DFT results

Q: What does r2SCAN meta-GGA give for intermetallic BaLaNi₂ (Amm2, no. 38)?
A: The energy above the convex hull is 153 meV atom⁻¹, the atomization energy per atom is 3.87 eV atom⁻¹, the density of states at the Fermi energy is 1.01 per eV per atom, the Sommerfeld parameter γ from the bare DOS at EF is 9.48 mJ/(mol K²) and the ρ_calc is 5.95 g/cm^3.

Task: estimate the r2SCAN meta-GGA result for CaMg14Sb (Amm2).
Answer: energy above the convex hull 109 meV atom⁻¹, atomization energy per atom 1.84 eV atom⁻¹, density of states at the Fermi energy 0.38 per eV per atom, Sommerfeld parameter γ from the bare DOS at EF 14.4 mJ/(mol K²), ρ_calc 2.22 g/cm^3 and heat of formation with spin-orbit effects included -0.058 eV atom⁻¹

Task: estimate the r2SCAN meta-GGA result for intermetallic Ni₂ZrIn (Pmma, no. 51).
Answer: energy above the convex hull 40 meV atom⁻¹, atomization energy per atom 4.75 eV atom⁻¹, density of states at the Fermi energy 0.48 per eV per atom, Sommerfeld parameter γ from the bare DOS at EF 4.56 mJ/(mol K²) and ρ_calc 8.30 g/cm^3

Q: What does r2SCAN meta-GGA give for lanthanum cobalt silicide (La₂CoSi) (Amm2, no. 38)?
A: The energy above the convex hull is 107 meV atom⁻¹, the atomization energy per atom is 4.70 eV atom⁻¹, the density of states at the Fermi energy is 0.80 per eV per atom, the Sommerfeld parameter γ from the bare DOS at EF is 7.52 mJ/(mol K²) and the ρ_calc is 6.11 g/cm^3.

Q: What does r2SCAN meta-GGA give for intermetallic ThZn₂ (P6/mmm, no. 191)?
A: The energy above the convex hull is 22 meV atom⁻¹, the atomization energy per atom is 3.26 eV atom⁻¹, the density of states at the Fermi energy is 1.08 per eV per atom, the Sommerfeld parameter γ from the bare DOS at EF is 7.62 mJ/(mol K²), the ρ_calc is 9.37 g/cm^3 and the heat of formation with spin-orbit effects included is -0.312 eV atom⁻¹.

Q: What does r2SCAN meta-GGA give for intermetallic Y₅ZrIn₆ (C2/m, no. 12)?
A: The energy above the convex hull is 30 meV atom⁻¹, the atomization energy per atom is 3.95 eV atom⁻¹, the density of states at the Fermi energy is 0.51 per eV per atom, the Sommerfeld parameter γ from the bare DOS at EF is 14.5 mJ/(mol K²) and the ρ_calc is 6.62 g/cm^3.

Q: What does r²SCAN+rVV10 give for PtSeTe (P3m1, no. 156)?
A: The energy above the convex hull is 14 meV atom⁻¹, the atomization energy per atom is 4.20 eV atom⁻¹, the density of states at the Fermi energy is 0.30 per eV per atom, the Sommerfeld parameter γ from the bare DOS at EF is 2.10 mJ/(mol K²), the ρ_calc is 9.82 g/cm^3 and the heat of formation with spin-orbit effects included is -0.402 eV atom⁻¹.

Q: What does r2SCAN meta-GGA give for intermetallic LaPd (Cmcm, no. 63)?
A: The energy above the convex hull is 0.0 meV atom⁻¹, the atomization energy per atom is 4.86 eV atom⁻¹, the density of states at the Fermi energy is 0.71 per eV per atom, the Sommerfeld parameter γ from the bare DOS at EF is 3.34 mJ/(mol K²) and the ρ_calc is 7.95 g/cm^3.

Q: What does r2SCAN meta-GGA give for As₃Ge₁₁Si₁₈ (P1, no. 1)?
A: The energy above the convex hull is 87 meV atom⁻¹, the atomization energy per atom is 4.17 eV atom⁻¹, the density of states at the Fermi energy is 0.22 per eV per atom, the Sommerfeld parameter γ from the bare DOS at EF is 16.3 mJ/(mol K²) and the ρ_calc is 3.71 g/cm^3.

Q: What does r2SCAN meta-GGA give for intermetallic ScZrMnCo₃ (R3m, no. 160)?
A: The energy above the convex hull is 43 meV atom⁻¹, the atomization energy per atom is 4.78 eV atom⁻¹, the density of states at the Fermi energy is 0.68 per eV per atom, the Sommerfeld parameter γ from the bare DOS at EF is 9.60 mJ/(mol K²) and the ρ_calc is 7.15 g/cm^3.

Q: What does r2SCAN meta-GGA give for intermetallic ZrRh₇ (Fm-3m, no. 225)?
A: The energy above the convex hull is 4 meV atom⁻¹, the atomization energy per atom is 5.84 eV atom⁻¹, the density of states at the Fermi energy is 0.86 per eV per atom, the Sommerfeld parameter γ from the bare DOS at EF is 16.16 mJ/(mol K²) and the ρ_calc is 11.69 g/cm^3.

Task: estimate the r²SCAN+rVV10 result for Hf₂PSe₂ (R-3m, no. 166).
Answer: energy above the convex hull 14 meV atom⁻¹, atomization energy per atom 5.96 eV atom⁻¹, density of states at the Fermi energy 0.25 per eV per atom, Sommerfeld parameter γ from the bare DOS at EF 2.95 mJ/(mol K²), ρ_calc 8.28 g/cm^3 and heat of formation with spin-orbit effects included -1.492 eV atom⁻¹

Q: What does r2SCAN meta-GGA give for Y8GaAl2 (C2/m)?
A: The energy above the convex hull is 64 meV atom⁻¹, the atomization energy per atom is 4.18 eV atom⁻¹, the density of states at the Fermi energy is 0.82 per eV per atom, the Sommerfeld parameter γ from the bare DOS at EF is 21.3 mJ/(mol K²) and the ρ_calc is 4.48 g/cm^3.

Task: estimate the r2SCAN meta-GGA result for rubidium yttrium zinc fluoride (Rb₂YZn₃F₁₂) (R-3m, no. 166).
Answer: energy above the convex hull 46 meV atom⁻¹, atomization energy per atom 4.11 eV atom⁻¹, density of states at the Fermi energy 0.19 per eV per atom, Sommerfeld parameter γ from the bare DOS at EF 8.3 mJ/(mol K²) and ρ_calc 3.92 g/cm^3

Task: estimate the r2SCAN meta-GGA result for ordered Pd₃Te₀.₅Se₀.₅ (Amm2, no. 38).
Answer: energy above the convex hull 65 meV atom⁻¹, atomization energy per atom 3.86 eV atom⁻¹, density of states at the Fermi energy 0.46 per eV per atom, Sommerfeld parameter γ from the bare DOS at EF 4.32 mJ/(mol K²), ρ_calc 10.62 g/cm^3 and heat of formation with spin-orbit effects included -0.182 eV atom⁻¹

Q: What does r2SCAN meta-GGA give for platinum indium boride (Pt₇InB₂) (C222, no. 21)?
A: The energy above the convex hull is 0.0 meV atom⁻¹, the atomization energy per atom is 5.82 eV atom⁻¹, the density of states at the Fermi energy is 0.39 per eV per atom, the Sommerfeld parameter γ from the bare DOS at EF is 9.3 mJ/(mol K²), the ρ_calc is 17.29 g/cm^3 and the heat of formation with spin-orbit effects included is -0.326 eV atom⁻¹.

Task: estimate the r2SCAN meta-GGA result for intermetallic Y₃HfAl₈ (R3m, no. 160).
Answer: energy above the convex hull 26 meV atom⁻¹, atomization energy per atom 4.49 eV atom⁻¹, density of states at the Fermi energy 0.37 per eV per atom, Sommerfeld parameter γ from the bare DOS at EF 10.6 mJ/(mol K²), ρ_calc 4.73 g/cm^3 and heat of formation with spin-orbit effects included -0.538 eV atom⁻¹

Task: estimate the r2SCAN meta-GGA result for intermetallic SrAu₂Ga₅ (Immm, no. 71).
Answer: energy above the convex hull 70 meV atom⁻¹, atomization energy per atom 3.24 eV atom⁻¹, density of states at the Fermi energy 0.31 per eV per atom, Sommerfeld parameter γ from the bare DOS at EF 5.84 mJ/(mol K²), ρ_calc 8.65 g/cm^3 and heat of formation with spin-orbit effects included -0.399 eV atom⁻¹

Task: estimate the r2SCAN meta-GGA result for intermetallic Mg₂NiAu₄ (I4/mmm, no. 139).
Answer: energy above the convex hull 72 meV atom⁻¹, atomization energy per atom 3.45 eV atom⁻¹, density of states at the Fermi energy 0.32 per eV per atom, Sommerfeld parameter γ from the bare DOS at EF 5.32 mJ/(mol K²), ρ_calc 12.26 g/cm^3 and heat of formation with spin-orbit effects included -0.352 eV atom⁻¹

Task: estimate the r2SCAN meta-GGA result for yttrium iridium arsenide (Y₂IrAs) (Amm2, no. 38).
Answer: energy above the convex hull 115 meV atom⁻¹, atomization energy per atom 5.78 eV atom⁻¹, density of states at the Fermi energy 0.26 per eV per atom, Sommerfeld parameter γ from the bare DOS at EF 2.44 mJ/(mol K²), ρ_calc 8.42 g/cm^3 and heat of formation with spin-orbit effects included -1.208 eV atom⁻¹

Task: estimate the r2SCAN meta-GGA result for intermetallic LaPd₂Ag (Pmmn, no. 59).
Answer: energy above the convex hull 64 meV atom⁻¹, atomization energy per atom 4.33 eV atom⁻¹, density of states at the Fermi energy 0.42 per eV per atom, Sommerfeld parameter γ from the bare DOS at EF 4.00 mJ/(mol K²) and ρ_calc 9.29 g/cm^3

Q: What does r2SCAN meta-GGA give for Zn4Ga (C2/m)?
A: The energy above the convex hull is 47 meV atom⁻¹, the atomization energy per atom is 1.70 eV atom⁻¹, the density of states at the Fermi energy is 0.23 per eV per atom, the Sommerfeld parameter γ from the bare DOS at EF is 2.75 mJ/(mol K²) and the ρ_calc is 7.17 g/cm^3.

Q: What does r2SCAN meta-GGA give for intermetallic Zr₂IrGa (P2₁/m, no. 11)?
A: The energy above the convex hull is 9 meV atom⁻¹, the atomization energy per atom is 6.17 eV atom⁻¹, the density of states at the Fermi energy is 0.53 per eV per atom, the Sommerfeld parameter γ from the bare DOS at EF is 5.04 mJ/(mol K²), the ρ_calc is 9.65 g/cm^3 and the heat of formation with spin-orbit effects included is -0.842 eV atom⁻¹.

Task: estimate the r2SCAN meta-GGA result for intermetallic ZrNi₁₂Al₃ (P4/mmm, no. 123).
Answer: energy above the convex hull 10 meV atom⁻¹, atomization energy per atom 4.94 eV atom⁻¹, density of states at the Fermi energy 0.57 per eV per atom, Sommerfeld parameter γ from the bare DOS at EF 21.4 mJ/(mol K²) and ρ_calc 7.96 g/cm^3